Computed values

Ba3SrZn2P2Sb2 in Pm by r²SCAN -> conventional cell volume 332.6 Å³, number of formula units Z 1, volume per atom 33.26 Å³
TaTi5Fe2 in P-4m2 by MACE-MPA-0 (machine-learned potential) -> conventional cell volume 121.1 Å³, number of formula units Z 1